Computed values

Within DFT-r2SCAN, monoclinic In₂ZrF₆ (space group C2/m, no. 12) is found to have a shortest distance from In to its first shell of neighbours of 2.504 Å and a longest distance from In to its first shell of neighbours of 2.572 Å.